First-principles data

## Pt2PbBi (P-6m2)
r²SCAN results
r2SCAN logarithmically averaged phonon energy ħω_log: 7.9 meV
λ_L (clean limit, r2SCAN): 38 nm
ξ_clean (r²SCAN): 1334 nm
electron–phonon coupling constant times mean square phonon energy: 43 meV²

## C16 RhZr2
GGA-PBE results
D_calc: 7.91 g/cm^3
energy above the lowest-energy combination of other phases: -8 meV/atom
cohesive energy of the solid: 6.60 eV/atom
electronic density of states at the Fermi level N(E_F): 1.53 per eV per atom

## Nb3C7 (Pmmm)
GGA-PBE results
ΔE_f: -0.1 eV/atom

## VMoC (P3m1)
GGA-PBEsol results
c13: 150.3 GPa
c33: 478.8 GPa
c44: 120.8 GPa
intraband plasma frequency ω_p (isotropic average): 5.144 eV
Drude ħω_p (ab-plane component): 4.881 eV
Drude plasma energy ħω_p along the c axis: 5.634 eV

## RbTlO4C (P-6)
r²SCAN results
net spin moment: 0.0 μB/atom

## Mn6P2Se3 (R-3m)
r2SCAN+rVV10 results
D_calc: 5.29 g/cm^3
energy above the lowest-energy combination of other phases: 37 meV/atom
cohesive energy of the solid: 4.01 eV/atom

## DyScOS2 (P4/nmm), temperature: 300
Boltzmann equation in PET-OMat, on a structure that the potential relaxed and DFT didn't results
fractional contribution of the wave-like channel to κ_ph at T = 300 K from the BTE using a machine-learning potential (MLP): 3 %
4ph share of the total scattering rate of heat-carrying phonons at 300 K (phonon BTE with an ML potential): 13 %
Λ at κ_cum/κ_L = 0.5 (MLP-based phonon BTE, 300 K): 11.5 nm

## FeRhSn (F-43m)
GGA-PBE results
D_calc: 8.31 g/cm^3
energy above the lowest-energy combination of other phases: 236 meV/atom
cohesive energy of the solid: 4.67 eV/atom
electronic density of states at the Fermi level N(E_F): 0.26 per eV per atom